[r2SCAN meta-GGA] orthorhombic Nb₃RuIr₂ (space group #65): theoretical band gap in the presence of spin-orbit coupling = 0.00 eV
[r2SCAN meta-GGA] hexagonal YPt₅ (space group #191): theoretical band gap in the presence of spin-orbit coupling = 0.00 eV
[r2SCAN meta-GGA] tetragonal Sr₂Zn₃SnGe₄ (space group #115): theoretical band gap in the presence of spin-orbit coupling = 0.00 eV
[r2SCAN meta-GGA] tetragonal WMn₂Pd₉ (space group #123): theoretical band gap in the presence of spin-orbit coupling = 0.00 eV
[r2SCAN meta-GGA] tetragonal Y₄Au₅In (space group #123): theoretical band gap in the presence of spin-orbit coupling = 0.00 eV
[HSE06 hybrid DFT] La3Ta0.2Sb0.8O7 (space group Cmcm), random alloy: theoretical band gap in the presence of spin-orbit coupling = 4.82 eV, theoretical min. direct gap = 5.26 eV, theoretical band gap bowing parameter = -0.72 eV, band gap bowing with SOC = -0.77 eV
[r2SCAN+rVV10] rock-salt PuTe: theoretical band gap in the presence of spin-orbit coupling = 0.00 eV
[HSE06 hybrid DFT] trigonal Ba₃Bi₂ThO₉ (space group #164): theoretical band gap in the presence of spin-orbit coupling = 0.00 eV
[r2SCAN+rVV10] Y4GaPTe2 (space group P2/m): theoretical band gap in the presence of spin-orbit coupling = 0.00 eV
[r2SCAN meta-GGA] Hf4GeSb7 (space group Pm): theoretical band gap in the presence of spin-orbit coupling = 0.00 eV
[r2SCAN meta-GGA] LaCoSb2 (space group I4/mmm): theoretical band gap in the presence of spin-orbit coupling = 0.00 eV
[HSE06 hybrid DFT] rhombohedral Li₄PmHo₃Te₈ (space group #166) (remark: 4f levels left out): theoretical band gap in the presence of spin-orbit coupling = 1.21 eV